Within r²SCAN+U, the (10-2) surface of Cs2Fe(SO4)2·6H2O in P21/c (ending in half a plane of H over half a plane of H and H) is found to have a calculated band gap at the surface of 3.38 eV.
A (001) slab of orthorhombic perovskite CaHfS3 (terminated by 2 S over S) was studied in r²SCAN, where its calculated band gap at the surface equals 1.83 eV.
A (110) slab of monoclinic Bi2Ge2O7 in #12 (terminated by O over O and Bi) was studied in r²SCAN, where its calculated band gap at the surface equals 2.32 eV.
Within r²SCAN, the (110) surface of CuB4O7 in Cmcm (ending in BO over 3 O) is found to have a calculated band gap at the surface of 1.50 eV.
Within r²SCAN+U, the (01-12) surface of CaMoF6 in R-3 (ending in F over 2 F) is found to have a calculated band gap at the surface of 1.52 eV.
Within r²SCAN+U, a (110) slab of triclinic LaNiO2(O2) in #2 (terminated by O over O and LaNi) is found to have a calculated band gap at the surface of 0.87 eV.
A (11-20) slab of rhombohedral MgCdTe2 in #160 (terminated by MgCdTe2 over MgCdTe2) was studied in r²SCAN+rVV10, where its calculated band gap at the surface equals 1.85 eV.
Within r²SCAN, a (001) slab of monoclinic In2Nb3F9 in #12 (terminated by 2 In over 5 F) is found to have a calculated band gap at the surface of 1.55 eV.
A (10-10) slab of hexagonal DyCo(CN)6 in #194 (terminated by 2 N over Dy) was studied in r²SCAN (remark: 4f levels left out), where its calculated band gap at the surface equals 3.28 eV.
A (011) slab of monoclinic ZrSnF6 in #13 (terminated by F over F and ZrF) was studied in r²SCAN+rVV10, where its calculated band gap at the surface equals 4.25 eV.
A (112) slab of orthorhombic Rb2Co3S4 in #72 (terminated by a half layer of Co over RbS) was studied in r²SCAN, where its calculated band gap at the surface equals 0.80 eV.